| Compound | Space group | Method | Result |
|---|---|---|---|
| monoclinic Rb3La4BiTiTa4O21 | P21/m | DFT (PBEsol) | cell volume 1112 Å³; number of formula units Z 2 |
| tetragonal WGe | P4/nmm | WC | cell volume 61.27 Å³; number of formula units Z 2; volume per atom 15.32 Å³ |
| L12 Pd3Pt | Pm-3m | DFT (PBE) | cell volume (4 atoms) 61.29 Å³ |
| HfTaWMo | Pm | PET-OMat-S (machine-learned potential) | cell volume (Z = 1) 70.86 Å³ |
| B2 MgAg | Pm-3m | TPSS | cell volume 36.34 Å³; number of formula units Z 1 |
| tetragonal NbAs | I41md | PET-OMAD-S (machine-learned potential) | cell volume (Z = 4) 137.7 Å³ |
| rhombohedral CaPd2ZrSn2 | R3m | SevenNet-l3i5 (machine-learned potential) | cell volume (hexagonal axes, Z = 3) 427.1 Å³ |
| tetragonal LaZn2Si2 | P4/mmm | DFT (r2SCAN) | cell volume (5 atoms) 93.65 Å³ |
| Sc2B3N5 | C2 | PET-MAD-S 1.6 (machine-learned potential) | cell volume (20 atoms) 175.4 Å³ |
| rhombohedral Ta2Se3 | R3m | r2SCAN+rVV10 | cell volume (hexagonal axes) 300.9 Å³; number of atoms in the cell 15; volume per atom 20.06 Å³ |
| monoclinic Cs2PbCl4 | C2/m | WC | cell volume (14 atoms) 471.9 Å³; volume per atom 33.71 Å³ |
| tetragonal Pt2P | P4/mmm | DFT (r2SCAN) | cell volume (3 atoms) 47.64 Å³ |
| cubic Rb5Li3O4 | P-43m | DFT (PBEsol) | cell volume 242.9 Å³; number of formula units Z 1 |
| tetragonal Bi2O2Se | I4/mmm | hybrid DFT (HSE06) | cell volume 183.9 Å³; number of atoms in the cell 10 |
| Ga4AlInN6 | Cmmm | DFT (PBEsol) | cell volume 236.0 Å³; number of atoms in the cell 24 |
| monoclinic RbLiPbBr4 | P21/m | r2SCAN+rVV10 | cell volume 439.9 Å³; number of atoms in the cell 14; volume per atom 31.42 Å³ |